Calculated properties

Within DFT (r2SCAN), AgInSe2 (silver indium diselenide) in Ama2, no. 40 is found to have a conventional cell volume of 902.1 Å³ and a number of formula units Z of 8.

SrAuSi2 in Cmcm, no. 63 was studied in hybrid DFT (HSE06), where its conventional cell volume (Z = 4) equals 336.8 Å³ and its volume per atom equals 21.05 Å³.

Within hybrid DFT (HSE06), BaSrCdP2 in Cmc21, no. 36 is found to have a conventional cell volume of 572.3 Å³, a number of formula units Z of 4 and a volume per atom of 28.62 Å³.

Cs2PdI6 in I4/mmm, no. 139 was studied in r²SCAN+rVV10, where its conventional cell volume equals 729.0 Å³ and its number of atoms in the cell equals 18.

hexagonal close-packed magnesium metal was studied in HSEsol, where its conventional cell volume (2 atoms) equals 45.08 Å³ and its volume per atom equals 22.54 Å³.

PtCd3Se3Te in P4/mmm, no. 123 was studied in DFT-PBEsol, where its conventional cell volume (Z = 1) equals 174.9 Å³.

HfCuSiAs in P4/nmm, no. 129 was studied in DFT (r2SCAN), where its conventional cell volume equals 126.9 Å³ and its number of atoms in the cell equals 8.

AgAu3Sn in C2/c, no. 15 was studied in DFT-PBEsol, where its conventional cell volume equals 361.1 Å³, its number of atoms in the cell equals 20 and its volume per atom equals 18.05 Å³.

HfRu2TiO8 in Cmmm, no. 65 was studied in DFT (r2SCAN), where its conventional cell volume equals 265.0 Å³, its number of formula units Z equals 2 and its volume per atom equals 11.04 Å³.

NaAg2BiCl6 in R-3, no. 148 was studied in r²SCAN+rVV10, where its conventional cell volume (hexagonal axes, 30 atoms) equals 768.9 Å³.

Within DFT-PBE, Ti9Co2P4 in P4/mbm, no. 127 is found to have a conventional cell volume of 434.1 Å³, a number of formula units Z of 2 and a volume per atom of 14.47 Å³.

Within DFT (LDA), MgIn2SeS3 in P1, no. 1 is found to have a conventional cell volume of 173.3 Å³, a number of atoms in the cell of 7 and a volume per atom of 24.75 Å³.

Within DFT-PBEsol, FrUTaO6 in P21, no. 4 is found to have a conventional cell volume of 628.2 Å³ and a number of atoms in the cell of 36.

Cu2CdHfS4 in Fmm2, no. 42 was studied in DFT-PBEsol (remark: doubtful: it relaxed to a cell whose proportions differ from the given one's by over 8%), where its conventional cell volume (32 atoms) equals 655.9 Å³.

Within DFT (r2SCAN), Ag2In2SeS3 in C2, no. 5 is found to have a conventional cell volume of 406.6 Å³, a number of formula units Z of 2 and a volume per atom of 25.41 Å³.

Within r²SCAN+rVV10, 1T-germanium ditelluride is found to have a conventional cell volume (3 atoms) of 85.20 Å³.

Within r²SCAN+rVV10, NaCdInCl4 in P21/m, no. 11 is found to have a conventional cell volume (Z = 2) of 386.3 Å³ and a volume per atom of 27.59 Å³.

MgAu5Ga in P4/mmm, no. 123 was studied in DFT (r2SCAN), where its conventional cell volume (Z = 1) equals 126.2 Å³.

Within DFT (LDA), A15 Ta3Sn is found to have a conventional cell volume of 143.4 Å³ and a number of atoms in the cell of 8.

Rb2CdSe2O6 in R-3m was studied in revTPSS, where its conventional cell volume (hexagonal axes) equals 578.8 Å³ and its number of atoms in the cell equals 33.

Within DFT (r2SCAN), InGa2As3 in P63mc, no. 186 is found to have a conventional cell volume of 295.6 Å³ and a number of formula units Z of 2.

Within DFT-PBE, K2Zr3Se6 in C2/m, no. 12 is found to have a conventional cell volume of 611.8 Å³ and a number of atoms in the cell of 22.

Within DFT-PBEsol, FeAu2Ag6 in C2/m, no. 12 is found to have a conventional cell volume of 292.4 Å³, a number of formula units Z of 2 and a volume per atom of 16.24 Å³.

AuCuIn2O4 in C2/m, no. 12 was studied in PET-OMat-S+D3(BJ) (machine-learned potential), where its conventional cell volume (Z = 2) equals 231.0 Å³.

Ag2SnTe3 in Cc, no. 9 was studied in MACE-MPA-0 (machine-learned potential), where its conventional cell volume (Z = 4) equals 826.7 Å³.

Within r²SCAN+U, Fe2O2(SO4) in R3m, no. 160 is found to have a conventional cell volume (hexagonal axes, 54 atoms) of 671.2 Å³.

Within GFN1-xTB (tight binding), bcc elemental silver is found to have a conventional cell volume (2 atoms) of 38.14 Å³.

NaW2O6 in I4/mmm was studied in DFT (r2SCAN), where its conventional cell volume equals 445.3 Å³ and its number of atoms in the cell equals 36.

Within MACE-MPA-0 (machine-learned potential), MgHg4S4Te in I-4m2, no. 119 is found to have a conventional cell volume of 561.9 Å³ and a number of formula units Z of 2.

Ti2Si in P63/mmc was studied in hybrid DFT (HSE06), where its conventional cell volume equals 88.87 Å³ and its number of atoms in the cell equals 6.

Ir2Co3 in Immm, no. 71 was studied in DFT-PBE, where its conventional cell volume equals 124.9 Å³ and its number of formula units Z equals 2.

PdNb2S4Se2 in C2/m, no. 12 was studied in vdW-DF3-opt2, where its conventional cell volume (Z = 2) equals 359.7 Å³.